With r²SCAN, we obtain for TlBa2Ca3Cu4O11 [Pmm2] a 3d-projected electron count per Cu site in the occupied bands of 9.2, a centre of gravity of the occupied Cu 3d states with respect to the Fermi energy of -2.81 eV, a 2p-projected electron count per O site in the occupied bands of 5.2 and a centre of gravity of the occupied O 2p states with respect to the Fermi energy of -2.46 eV. With HSE06, we obtain for zirconium replacing scandium (site 2 of 3) in Sc3HfC2Sb2 [P3m1] (sublattice concentration 1/12) a density of states within about 0.4 eV of the Fermi energy of 0.385 states/eV per atom. Calculations on Na3NpCl6 [R-3] with r2SCAN+U yield an EFG Vzz (Cl) of 3.57 ×10²¹ V/m², a chlorine electric field gradient (EFG) asymmetry parameter of 0.20, a magnitude of e²qQ/h at the Cl site of 7.06 MHz and a highest ν_NQR(Cl) of 3.55 MHz. With PBEsol, we obtain for AgGaS2 (silver gallium sulfide) [R-3m] a shear modulus μ of 25 GPa and a Young's modulus E of 70 GPa. In experiments on AgGaS2 (I-42d), the shear modulus is 19 GPa and the Young's modulus is 52 GPa. Calculations on Ca2Rh2InSn3 [Cm] with r²SCAN yield a formation energy per atom of -0.7 eV atom⁻¹. With r²SCAN, we obtain for Mg2Si5O12 [P2/c] a density of 2.94 g/cm^3, an energy relative to competing phases of 49 meV/atom and a cohesive energy Ec of 6.20 eV atom⁻¹. Calculations on niobium ruthenium zinc germanide (NbRu4Zn2Ge) [P4/mmm] with PET-OMat-S (machine-learned potential) yield a stiffness matrix element C44 of 92.21 GPa, a Poisson's ratio (Voigt–Reuss–Hill average) of 0.322, a longitudinal wave speed cL in a polycrystal of 5.604 km s⁻¹, a polycrystalline transverse sound velocity of 2.874 km s⁻¹ and a Debye temperature from elastic constants of 395.0 K. With PET-OMat-S+D3(BJ) (machine-learned potential), we obtain for ZrTeS4 [P2/m] a bulk modulus B0 of 34 GPa. Calculations on the La-Ru-Cu compound La4Ru2Cu [Cm] with r²SCAN yield a worst-axis resistivity scaling figure of merit ρ0 × λ of 33.0 ×10⁻¹⁶ Ω m². Calculations on calcium silver rhodium hydride (CaAgRhH6) [F-43m] with HSE06+BSE yield a n(589 nm) with excitonic effects of 2.476. Calculations on a crystalline NbC/a-Al2O3 stack, with 4.5 interfacial O atoms per nm² with r2SCAN with HSE06 band edges (remark: a learned potential made the glass; doubtful) yield a p-type Schottky barrier height of 4.147 eV. Calculations on SrBiO3 [C2/m] with r²SCAN (remark: has imaginary modes) yield a wavenumber of the most imaginary phonon mode of -89 cm⁻¹, an ω_max of 591 cm⁻¹ and a maximum ωLO(Γ) of 562 cm⁻¹. Calculations on iron replacing gallium in a-GaO (atomic ratio Ga:O = 40:60) (site-averaged, EF at the VBM, referenced to bcc Fe and α-Ga) with r²SCAN (remark: the same calculation in HSE06 failed its lab check; a learned potential made the glass; only 2 of 6 sites gave a value) yield a ΔHf of the defect, charge state -2 of 8.05 eV. With r²SCAN, we obtain for the Y-Ni-Ir-Ga compound Y2NiIrGa4 [Amm2] an unscreened plasma energy of the conduction electrons of 3.94 eV, a lowest principal unscreened plasma frequency of 2.96 eV, a lowest plasmon frequency of 14.68 eV, a solar absorptivity of the opaque material of 44 %, a VLT (10 nm film) of 25 % and a width of the photon-energy range with hyperbolic dispersion of 0.00 eV. Calculations on Pt15RuAsS15 [P1] with r²SCAN yield a volume per atom of 17 Å3/atom. With r2SCAN+rVV10, we obtain for C11H8IN3O [P-1] a valence-band separation Ev1 − Ev2 of 0.25 eV. Calculations on LiAg3Ru2O6 [C2/m] with r²SCAN yield a lightness in the CIE L*a*b* color space of 64, an a* coordinate in CIELAB color space of 1, a CIE b* of -1 and a C* of 2. Calculations on the Ca-Pd compound Ca5Pd4 [Pnma] with r²SCAN yield an electronic density of states at the Fermi level N(EF) of 0.36 per eV per atom. With r²SCAN, we obtain for bismuth rhodium telluride (BiRh3Te5) [P2/m] a Bi 6s PDOS at EF (states/eV/Bi atom) of 0.097, a Bi 6p PDOS at EF (states/eV/Bi atom) of 0.19, a Rh 4d PDOS at EF (states/eV/Rh atom) of 0.73, a Te 5s PDOS at EF (states/eV/Te atom) of 0.078 and a Te 5p PDOS at EF (states/eV/Te atom) of 0.39. With PBEsol, we obtain for Li2AgSbS4 [I-42m] a static dielectric constant ε0 of 9. Calculations on the Sr-Ag-In compound SrAg4In [F-43m] with r²SCAN yield a 450 nm reflectance of 69 %, a 550 nm reflectance of 74 %, a 633 nm reflectance of 70 % and a 650 nm reflectance of 69 %. Calculations on the (110) surface of In6PSb5 [C2/m] (7.9 Å film) with HSE06 yield a theoretical band gap Eg of 0.7 eV. With r2SCAN+rVV10, we obtain for cesium silver titanium chloride (CsAgTiCl6) [P312] a theoretical band gap Eg of 1.4 eV. With r2SCAN+rVV10, we obtain for LiPb2Br4Cl [C2/m] a valence-band separation Ev1 − Ev2 of 0.12 eV. With r²SCAN, we obtain for Al3PAs2 [I-4m2] (under biaxial strain of +2% in the (001) plane, other dimensions fixed) a theoretical band gap Eg of 1.8 eV. Calculations on holes in K2H7P3O9 [P-1] with r2SCAN + spin-orbit coupling (remark: The holes are so heavy that they may hop rather than move in bands, which the calculation assumes) yield a S at carrier concentration 1e+18 cm⁻³ and T = 600 K of 815 μV K⁻¹, a S at carrier concentration 1e+19 cm⁻³ and T = 600 K of 617 μV K⁻¹, a S at carrier concentration 1e+20 cm⁻³ and T = 600 K of 418 μV K⁻¹ and a S at carrier concentration 1e+21 cm⁻³ and T = 600 K of 218 μV K⁻¹. Calculations on the Hf-Co-Zn compound Hf3Co2Zn [P4/mmm] with r²SCAN yield a mean atoms-in-molecules (AIM) basin volume for Hf of 14.9 Å3, a mean atoms-in-molecules (AIM) basin volume for Co of 18.0 Å3 and a mean atoms-in-molecules (AIM) basin volume for Zn of 18.5 Å3. With r2SCAN + spin-orbit coupling, we obtain for n-type carriers in wurtzite boron nitride a highest power factor normalised by the relaxation time at 300 K of 5.6 ×10¹⁰ W/(m K² s), a highest power factor normalised by the relaxation time at 600 K of 16 ×10¹⁰ W/(m K² s) and a highest power factor normalised by the relaxation time at 900 K of 29 ×10¹⁰ W/(m K² s). With r²SCAN, we obtain for Sc2RuZnC [P4/mmm] a bulk modulus B0 of 138 GPa. Calculations on sodium indium vanadium oxide (Na3InV2O8) [C2/m] with r²SCAN yield an energy above the convex hull of 0.0 meV/atom, a cohesive energy Ec of 5.06 eV atom⁻¹ and a density of 3.71 g/cm^3. With r2SCAN+U shifted to the HSE06 gap, we obtain for Na2Mn(AsO4)(CO3) [P21/m] a n(0) of 1.73, an optical permittivity ε_opt of 2.98, a 589 nm refractive index of 1.83, a zero-frequency electronic birefringence Δn(0) of 0.198, a birefringence value (Δn) at λ = 589 nm of 0.292 and a lowest photon energy with direct absorption coefficient α_dir ≥ 1 μm⁻¹ of 2.60 eV. With HSE06, we obtain for fluorine replacing tellurium in wurtzite zinc telluride a transition level ε(+1/-1) measured from the VBM of 1.38 eV and a transition level ε(+1/-1) measured down from the CBM of 0.96 eV.